Simulation summary

We ran AMSET without the carriers' screening of phonons (r2SCAN's bands fitted to HSE06's, with spin-orbit coupling) on ordered ZnSb₀.₅As₀.₅ (P2₁2₁2₁) (temperature: 600, bands: hse06, carriers: electrons, doping: 19) and found that its AMSET thermopower at n = 10¹⁹ cm⁻³ and T = 600 K is -349 μV/K, its AMSET-calculated power factor (PF) at 600 K, maximised over electron concentration is 54.2 μW/(cm K²), its AMSET power factor at 600 K and optimal electron doping along the most favourable axis is 66.7 μW/(cm K²), its ratio of the maximum n-type power factor along the best axis to the worst-axis power factor at the same carrier concentration (AMSET, 600 K) is 1.7 and its ZT at optimal n-type doping (T = 600 K, assumed κL) is 1.66. When Ga2GeTe2 (R3m) (temperature: 600, bands: hse06, carriers: electrons, doping: 19) is calculated with AMSET without the carriers' screening of phonons (r2SCAN's bands fitted to HSE06's, with spin-orbit coupling), the AMSET thermopower at n = 10¹⁹ cm⁻³ and T = 600 K is -309 μV/K, the AMSET-calculated power factor (PF) at 600 K, maximised over electron concentration is 29.4 μW/(cm K²), the AMSET power factor at 600 K and optimal electron doping along the most favourable axis is 35.3 μW/(cm K²), the ratio of the maximum n-type power factor along the best axis to the worst-axis power factor at the same carrier concentration (AMSET, 600 K) is 3.2 and the ZT at optimal n-type doping (T = 600 K, assumed κL) is 1.09.